When the SrAu2Al3 (1 1 -3) surface [#12] (outermost layer Au, subsurface Al) is calculated with r2SCAN, the surface energy is 0.90 J/m².
We ran r2SCAN on the (310) surface of Ti4Re3Pd [P4/mmm] and found that its surface energy is 2.90 J/m².
When the Nb3WMo2 (0 1 0) surface [#8] (d_slab = 8.0 Å) is calculated with PBEsol, the surface energy is 3.40 J/m².
We ran r²SCAN+rVV10 on the (001) surface of GaAlP2 [P-4m2] and found that its surface energy is 1.35 J/m².
When the Cs12SrHg11Sb12Se36 (0 1 0) surface [#8] is calculated with r2SCAN, the surface energy is 0.20 J/m².
When the (11-20) surface of potassium hexachloromanganate(II) (K4MnCl6) [#167] is calculated with r²SCAN+U+rVV10, the surface energy is 0.26 J/m².
When the Ba2MgIrO6 (1 0 0) surface [#225] is calculated with r2SCAN (remark: may be polar), the surface energy is 1.28 J/m².
We ran r2SCAN on the ordered MgGe0.5Si0.5N2 (1 1 0) surface [#31] (d_slab = 8.4 Å) and found that its surface energy is 1.71 J/m².
When the (0001) surface of ditungsten nitride (W2N) [#194] is calculated with r2SCAN, the surface energy is 2.47 J/m².
We ran r2SCAN on the (010) surface of Sc3GeTe2 [Fddd] and found that its surface energy is 0.56 J/m².
When the Rh2Ga2Ge (10-10) surface [#164] (d_slab = 3.6 Å) is calculated with r²SCAN+D3(BJ)-ATM, the surface energy is 1.76 J/m².
We ran r2SCAN on the Ti4AlC3 (10-10) surface [#194] (outermost layer Al (out of Ti2AlC2), subsurface 2 Ti (out of Ti4C2), 2 C (out of Ti2AlC2), Ti2Al (out of Ti2AlC2), Ti2C2 (out of Ti4C2), Ti2C2 (out of Ti2AlC2) and Ti2AlC2) and found that its surface energy is 2.15 J/m².